First-principles data

Calculations on FHK$_2$ (R$\bar{3}$m, no. 166) with mBEEF (remark: doubtful: it includes the strain energy of another functional's geometry) yield a formation energy of -1.6 eV atom⁻¹.
Calculations on p-type carriers in BiGeTe$_3$ (P$\bar{3}$1m, no. 162) with r2SCAN + SOC (remark: The undoped crystal's own electrons and holes change the coefficient by 10 μV/K or more up to 10¹⁸ per cm³ at 300 K, up to 10¹⁹ at 600 K and up to 10²⁰ at 900 K, and the second set's often at heavier doping and lower temperature too. Those values, of which some even have their sign reversed, hang on the gap, and on giving electrons and holes the same relaxation time. r2SCAN usually makes a gap too narrow. HSE06 gives these bands a gap of 0.08 eV) yield a Seebeck coefficient at 300 K and a carrier concentration of 1e+18 cm⁻³ of 109 μV/K, a Seebeck coefficient at 300 K and a carrier concentration of 1e+19 cm⁻³ of 203 μV/K, a Seebeck coefficient at 300 K and a carrier concentration of 1e+20 cm⁻³ of 112 μV/K and a Seebeck coefficient at 300 K and a carrier concentration of 1e+21 cm⁻³ of 41 μV/K.
Calculations on La2AgAuSi2 (P-6m2) with r2SCAN meta-GGA yield an ε′(633 nm) of 2.0 and an ε″(633 nm) of 13.
Calculations on amorphous Ni60Hf31Ta9 with r2SCAN meta-GGA (remark: a learned potential made the glass; some cells are partly ordered) yield a harmonic phonon specific heat at 100 K of 0.156 J/g·K, a harmonic phonon specific heat at 150 K of 0.192 J/g·K, a harmonic phonon specific heat at 200 K of 0.208 J/g·K, a harmonic phonon specific heat at 250 K of 0.216 J/g·K, a harmonic phonon specific heat at 300 K of 0.221 J/g·K and a harmonic phonon specific heat at 400 K of 0.226 J/g·K.